Simulation summary

r2SCAN+rVV10 run on Sn4As3Se [Cmmm] finished: interband ε2 averaged over 800–2500 nm = 30
HSE run on intermetallic Ti3Ni5 (110) [P4/mmm, No. 123], 6.5-Å-thick slab finished: WF = 4.1 eV
r²SCAN run on CaRhZnSi2 [I-4m2] finished: mean atoms-in-molecules (AIM) charge on Ca = 1.39 e, mean atoms-in-molecules (AIM) charge on Rh = -1.02 e, mean atoms-in-molecules (AIM) charge on Zn = 0.12 e, mean atoms-in-molecules (AIM) charge on Si = -0.25 e
r2SCAN+U run on Cu2CoCl4 (copper cobalt chloride) [I-42m, No. 121] finished: electron DOS effective mass = 10 mₑ, effective density of states in the conduction band at 300 K = 8.4e+20 cm⁻³, CB1–CB2 separation within the CBM spin channel = 0.01 eV, mh* = 9.1 mₑ, valence-band density-of-states effective mass = 14 mₑ, VB effective density of states at 300 K = 1.4e+21 cm⁻³
r2SCAN with spin–orbit coupling run on AgGaSeS [I212121] finished: SOC-induced valence-band spin splitting = 23 meV, linear-in-k valence-band spin-splitting parameter = 0.28 eV Å, conduction-band spin splitting Δc = 0.00 meV, linear spin-splitting coefficient of the conduction band = 0.06 eV Å
HSE06 with spin–orbit coupling run on BiInSe2 (bismuth indium selenide) [C2/m, No. 12], n-type carriers finished: S at carrier concentration 1e+18 cm⁻³ and T = 300 K = 21 uV/K, S at carrier concentration 1e+19 cm⁻³ and T = 300 K = 20 uV/K, S at carrier concentration 1e+20 cm⁻³ and T = 300 K = -3 uV/K, S at carrier concentration 1e+21 cm⁻³ and T = 300 K = -14 uV/K
HSE run on Mg6Cu16Si7 (magnesium copper silicide) [Fm-3m, No. 225] finished: calculated VBM–CBM gap = 0.0 eV
r²SCAN run on intermetallic Y8Ru3Pt2 [Cmmm, No. 65] finished: 450 nm reflectance = 48 %, 550 nm reflectance = 51 %, 633 nm reflectance = 50 %, 650 nm reflectance = 49 %
r²SCAN run on La5InGa4 [P4/mmm] finished: E_f = -0.6 eV per atom
r²SCAN run on intermetallic ScTi2Al5 [I4/mmm, No. 139] finished: Sc 3d orbital occupancy per atom = 2.2, occupied Sc 3d band center relative to the Fermi level = -1.84 eV, Ti 3d orbital occupancy per atom = 3.0, occupied Ti 3d band center relative to the Fermi level = -1.42 eV, Al 3p orbital occupancy per atom = 2.3, occupied Al 3p band center relative to the Fermi level = -3.19 eV
r²SCAN run on TiNa2TeO6 [R-3, No. 148] finished: harmonic average of the effective mass of holes over crystal directions = 2.358 mₑ
r²SCAN run on Hf4GaC2P [P-6m2] finished: worst-axis ρ0λ = 112 ×10⁻¹⁶ Ω m²
r²SCAN run on lead-tin yellow type I (Pb2SnO4) [P4_2/mbc, No. 135] (remark: without LO-TO splitting) finished: highest optical phonon frequency at Γ = 615 cm-1
HSE03 run on Pb3SnS4 [C2/m] finished: calculated VBM–CBM gap = 0.4 eV
GGA-PBEsol run on cobalt monosilicide (CoSi) [Pnma, No. 62], +1.2% isotropic strain within the (001) plane finished: frequency of the lowest Γ-point optical mode (negative values denote imaginary frequencies) = 145.8 cm-1
r2SCAN+U run on NiBa3Sb2O9 [P-3m1, No. 164] finished: basal-plane hole effective mass = 1.8 mₑ, hole effective mass along [001] = 9.0 mₑ
PET-OMat-S (machine-learned potential) run on BaCu2Al [P63/mmc] finished: elastic stiffness c44 = 8.63 GPa, Poisson's ratio (Hill) = 0.314, isotropic aggregate VP = 3.724 km s⁻¹, transverse wave speed cT in a polycrystalline solid = 1.938 km s⁻¹, elastic Debye temperature θD = 226.6 K
r²SCAN run on LiAgPd2F6 [R3] finished: Ag 4d orbital occupancy per atom = 9.9, centroid of the occupied Ag 4d PDOS (E_VBM = 0) = -0.83 eV, Pd 4d orbital occupancy per atom = 8.3, centroid of the occupied Pd 4d PDOS (E_VBM = 0) = -1.69 eV, F 2p orbital occupancy per atom = 5.7, centroid of the occupied F 2p PDOS (E_VBM = 0) = -4.00 eV
r²SCAN run on intermetallic La2RhIr [Amm2, No. 38] finished: elastic stiffness constant C11 = 119 GPa, elastic stiffness constant C12 = 76.9 GPa, elastic stiffness constant C13 = 82.9 GPa, elastic stiffness constant C22 = 127 GPa, elastic stiffness constant C23 = 64.4 GPa, elastic stiffness constant C33 = 99.5 GPa
r2SCAN+rVV10 run on P21 HfZrO4(001) [ferroelectric hafnia (100)] on P42/nmc ZrO2(001) finished: ideal work of separation (W_sep) = 3.49 J m-2, shortest interfacial contact distance = 2.13 Å, interface dipole potential = 0.17 eV
r²SCAN run on intermetallic HfTa3Ni2 [Fmm2, No. 42] finished: E_f = -0.2 eV per atom
r²SCAN run on Hf3PdPt2ZnIn2 [Amm2] finished: distance between the nearest palladium and zinc atoms = 2.56 Å, distance between the nearest palladium and indium atoms = 2.68 Å, distance between the nearest platinum and zinc atoms = 2.69 Å, distance between the nearest hafnium and platinum atoms = 2.76 Å
r²SCAN run on Zr3Ti [P63/mmc] finished: plasma frequency ωp = 3.73 eV, root mean square (RMS) electron velocity on the Fermi surface = 3.90 ×10⁵ m/s, λ × ρ0 = 14.9 ×10⁻¹⁶ Ω m², minimum plasma energy ħω_p = 3.68 eV, largest intraband plasma frequency = 3.84 eV, resistivity scaling figure of merit ρλ for the best axis = 12.5 ×10⁻¹⁶ Ω m²
HSE run on MgCo5P8O28 [P-1, No. 2] finished: maximum absolute local magnetic moment on Co (atomic-sphere integration) = 3.00 μ_B, maximum absolute local magnetic moment on O (atomic-sphere integration) = 0.20 μ_B
r2SCAN+rVV10 run on C6H4N2S2 [P2_1/c, No. 14] finished: bulk modulus = 15 GPa
r2SCAN+rVV10 run on Lu (0001) on a BiSe2 (100) substrate finished: shortest interfacial contact distance = 2.57 Å, interface dipole potential = -1.26 eV
r2SCAN+rVV10 run on F-43m BP(110) on Pnma Sb2S3(100) finished: ideal work of separation (W_sep) = 0.71 J m-2, shortest interfacial contact distance = 1.94 Å, interface dipole potential = 0.07 eV
r²SCAN run on Ca2RuRhGe2 (calcium ruthenium rhodium germanide) [P-4m2, No. 115] finished: mean atoms-in-molecules (AIM) charge on Ca = 1.35 e, mean atoms-in-molecules (AIM) charge on Ru = -0.64 e, mean atoms-in-molecules (AIM) charge on Rh = -0.78 e, mean atoms-in-molecules (AIM) charge on Ge = -0.64 e
r2SCAN+U run on Ni2CaTeO6 [R3, No. 146] finished: B/G ratio = 2.18, P-wave velocity VP = 6.70 km s⁻¹, transverse sound velocity = 3.58 km s⁻¹, average sound speed v_avg = 3.99 km s⁻¹, Debye temperature = 527 K, theoretical minimum κL = 1.5 W/mK
r2SCAN with HSE06 band edges run on gallium vanadate (GaVO4) [Cmcm, No. 63], O_i defect, defect formation energy minimized over growth conditions (remark: further charges may be stable) finished: E_f(q = +1, EF = E_VBM) = 1.47 eV, E_f(q = 0, EF = E_VBM) = 3.05 eV, E_f(q = -1, EF = E_VBM) = 6.86 eV, E_f(q = -2, EF = E_VBM) = 9.73 eV
r²SCAN run on intermetallic La2MgAg4Ga3 [P-4m2, No. 115] finished: Ga 4s orbital occupancy per atom = 1.4, occupied Ga 4s band center relative to the Fermi level = -6.31 eV, Ga 4p orbital occupancy per atom = 2.6, occupied Ga 4p band center relative to the Fermi level = -2.11 eV
Boltzmann equation in PET-MAD, on a structure that the potential relaxed and DFT didn't run on Pb2SrTeO6 [R3, No. 146], temperature: 300 finished: MLIP-predicted mean relative line width of the phonon modes at 300 K from the Peierls-Boltzmann equation = 29.62 %